1. Ir6Cu3MgZn2 in Cmm2: DFT-HSE06 unit cell volume 332.1 Å³, number of atoms in the cell 24
2. CrPb4 in Im-3m: HISS (remark: not the ground state) unit cell volume (Z = 2) 301.9 Å³, volume per atom 30.19 Å³
3. VCr8 in I4/mmm: DFT-r2SCAN unit cell volume 232.9 Å³, number of atoms in the cell 18, volume per atom 12.94 Å³
4. Al3B5N8 in P3m1: PBE+D3(BJ) unit cell volume 159.2 Å³, number of atoms in the cell 16, volume per atom 9.953 Å³
5. NbW2Mo in Pmmm: DFT-PBEsol unit cell volume (Z = 1) 63.94 Å³
6. TaTi6 in I4/mmm: DFT-HSE06 unit cell volume (14 atoms) 244.4 Å³, volume per atom 17.46 Å³
7. SnSi3 in P3m1: PET-OMat-S (machine-learned potential) unit cell volume 287.1 Å³, number of formula units Z 3, volume per atom 23.93 Å³
8. TiTaCN in R3m: DFT-PBEsol unit cell volume (hexagonal axes, Z = 3) 122.5 Å³
9. B2 LiAg: SevenNet-0 (machine-learned potential) unit cell volume 32.29 Å³, number of formula units Z 1
10. HoRh2 in Fd-3m: PBE+D3 unit cell volume 411.8 Å³, number of formula units Z 8
11. LaYRu2Co2B4 in C222: BEEF-vdW unit cell volume (20 atoms) 280.1 Å³
12. HZO in P21: DFT-PBE unit cell volume 142.5 Å³, number of atoms in the cell 12, volume per atom 11.88 Å³
13. Cd4SeSTe2 in I-4: DFT-PBEsol unit cell volume (16 atoms) 481.5 Å³
14. Fr2CuAgO4 in Amm2: DFT-PBEsol unit cell volume 378.3 Å³, number of formula units Z 2
15. Tl2Ga2STe3 in Cmcm: DFT-PBE unit cell volume 985.7 Å³, number of atoms in the cell 32
16. Ag3NO4 in P-43m: DFT-PBEsol unit cell volume 101.3 Å³, number of formula units Z 1